Simulation summary

| Compound | Symmetry | Case | Functional | Remark | Result |
|---|---|---|---|---|---|
| ordered Ga0.75Al0.25N | P-43m, no. 215 | Si at the Ga position | hybrid DFT (HSE06) | - | donor level (0/+) above E_v 3.59 eV; donor level (0/+) below E_c 0.04 eV |
| LuTaO4 | I41/a | Mg on Lu's site | r2SCAN with HSE06 band edges | - | transition level (-/+) above E_v 1.01 eV; transition level (-/+) below E_c 5.00 eV |
| LiSi2N3 | Cmc21 | interstitial N | DD-RSH-CAM | further charges may be stable | double donor level (+/2+) above E_v 1.26 eV; double donor level (+/2+) below E_c 6.40 eV; transition level (-/+) above E_v 3.53 eV; transition level (-/+) below E_c 4.13 eV; transition level (3-/-) above E_v 4.89 eV; transition level (3-/-) below E_c 2.77 eV |
| orthorhombic GeS | - | F at the S position | hybrid DFT (HSE06) | - | transition level (-/+) above E_v 1.14 eV; transition level (-/+) below E_c 0.55 eV |
| GaVO4 | Cmcm, no. 63 | native Ga interstitial | r2SCAN with HSE06 band edges | - | triple donor level (2+/3+) above E_v 1.53 eV; triple donor level (2+/3+) below E_c 3.24 eV; double donor level (+/2+) above E_v 3.04 eV; double donor level (+/2+) below E_c 1.72 eV; donor level (0/+) above E_v 3.77 eV; donor level (0/+) below E_c 1.00 eV |
| SrSc2S4 | Pnma, no. 62 | Zr at the Sc position, 4c position, (x, y, z) = (0.08, 0.25, 0.9) | DD-RSH-CAM | further charges may be stable | donor level (0/+) above E_v 2.40 eV; donor level (0/+) below E_c 0.37 eV |
| wurtzite AlN | P63mc, no. 186 | pair made of Sc at the Al position and a N monovacancy | hybrid DFT (HSE06) | - | acceptor level (-/0) above E_v 4.24 eV; acceptor level (-/0) below E_c 1.36 eV; double acceptor level (2-/-) above E_v 5.12 eV; double acceptor level (2-/-) below E_c 0.48 eV |
| Ge2SiO6 | C2/c, no. 15 | O monovacancy, crystallographic site 8f, atomic coordinates (0.25, 0.05, 0.71) | r2SCAN with HSE06 band edges | further charges may be stable | transition level (0/2+) above E_v 1.61 eV; transition level (0/2+) below E_c 4.30 eV |
| ordered Hf0.5Zr0.5O2 | Pc, no. 7 | pair made of La at the Hf position and Si at the Hf position, chemically ordered alloy | PBE0 | La_Hf–Si_Hf(-1) can rearrange into a lower defect | acceptor level (-/0) above E_v 1.52 eV |
| SbSiTe3 | R-3 | As on Te's site | hybrid DFT (HSE06) | - | acceptor level (-/0) above E_v 0.01 eV; acceptor level (-/0) below E_c 0.91 eV |
| Zn2SnSiN4 | Pmn21, no. 31 | Li at the Zn position | r2SCAN with HSE06 band edges | further charges may be stable | acceptor level (-/0) above E_v 0.44 eV; acceptor level (-/0) below E_c 2.11 eV |
| Sr2Bi2O2S3 | C2/m, no. 12 | F at the S position, 4i site at (0.37, 0, 0.29) | hybrid DFT (HSE06) | - | transition level (-/+) above E_v 1.43 eV; transition level (-/+) below E_c 0.65 eV |
| AgZn2InTe4 | I-42m, no. 121 | F at the Te position | hybrid DFT (HSE06) | - | transition level (-/+) above E_v 0.92 eV; transition level (-/+) below E_c 0.61 eV |
| Ag2CdSiSe3S | Cm, no. 8 | Co at the Cd position | hybrid DFT (HSE06) | - | acceptor level (-/0) above E_v 1.28 eV; acceptor level (-/0) below E_c 0.23 eV |
| ZnPtF6 | R-3, no. 148 | S at the F position | hybrid DFT (HSE06) | - | double donor level (+/2+) above E_v 0.08 eV; double donor level (+/2+) below E_c 4.28 eV; donor level (0/+) above E_v 1.37 eV; donor level (0/+) below E_c 2.99 eV; acceptor level (-/0) above E_v 3.66 eV; acceptor level (-/0) below E_c 0.70 eV |
| ordered Sr0.5Ca0.5O | I41/amd, no. 141 | Li at the Sr position | DD-RSH-CAM | further charges may be stable | acceptor level (-/0) above E_v 1.93 eV; acceptor level (-/0) below E_c 4.75 eV |
| Ca(SCN)2 | C2/c, no. 15 | Si at the N position | r2SCAN with HSE06 band edges | - | triple donor level (2+/3+) above E_v 0.69 eV; triple donor level (2+/3+) below E_c 3.90 eV; double donor level (+/2+) above E_v 0.75 eV; double donor level (+/2+) below E_c 3.84 eV; acceptor level (-/0) above E_v 2.90 eV; acceptor level (-/0) below E_c 1.70 eV |
| Cu2CdGeTe2S2 | C2, no. 5 | Cu monovacancy | hybrid DFT (HSE06) | - | acceptor level (-/0) above E_v 0.04 eV; acceptor level (-/0) below E_c 1.01 eV |
| BN | F-43m | S on N's site next to a vacancy of B | DFT (r2SCAN) | S_N–v_B(0) has rearranged away from the named sites | donor level (0/+) above E_v 0.32 eV; acceptor level (-/0) above E_v 2.01 eV |
| Sr6CaHf(BO3)6 | R-3 | Be on B's site | r2SCAN with HSE06 band edges | - | donor level (0/+) above E_v 1.29 eV; donor level (0/+) below E_c 5.17 eV; acceptor level (-/0) above E_v 1.43 eV; acceptor level (-/0) below E_c 5.03 eV |
| CaAgP | P-62m, no. 189 | C at the P position, 1a site at (0, 0, 0) | hybrid DFT (HSE06) | - | acceptor level (-/0) above E_v 0.02 eV; acceptor level (-/0) below E_c 0.13 eV |
| alpha-Bi2Mo3O12 | - | Sn at the Bi position, at (0.09, 0.13, 0.42) on a 4e lattice site | r2SCAN with HSE06 band edges | - | transition level (-/+) above E_v 2.13 eV; transition level (-/+) below E_c 1.55 eV |
| glassy Al0.4O0.6 | - | F at the O position, site average | hybrid DFT (HSE06) | this method failed its lab check; a learned potential made the glass; the carrier often lies away from the defect | acceptor level (-/0) above E_v 4.40 eV; acceptor level (-/0) below E_c 1.07 eV; transition level (-/+) above E_v 4.90 eV; transition level (-/+) below E_c 0.56 eV |
| defect chalcopyrite ZnAl2Se4 | - | H at an interstitial site | DD-RSH-CAM | - | transition level (-/+) above E_v 2.35 eV; transition level (-/+) below E_c 1.55 eV |